Q: What does r2SCAN+U+rVV10 give for CuPbAsO4 [P-1, triclinic]?
A: The κL along a at 300 K (BTE, r2SCAN+U) is 2.07 W/m·K, the κ_lat,b (300 K, BTE, r²SCAN+U) is 1.72 W/m·K, the r²SCAN+U Boltzmann transport lattice thermal conductivity κ_lat along [001] at 300 K is 1.88 W/m·K, the r2SCAN+U BTE 4ph share of heat-carrying phonon scattering at T = 300 K is 12.2 %, the thermal-conductivity-weighted median phonon mean free path Λ50 at 300 K (Boltzmann transport, r2SCAN with Hubbard U) is 21.4 nm and the orientation-averaged κph at 300 K with all elements monoisotopic (Boltzmann transport, r2SCAN with a Hubbard U correction) is 1.84 W/m·K.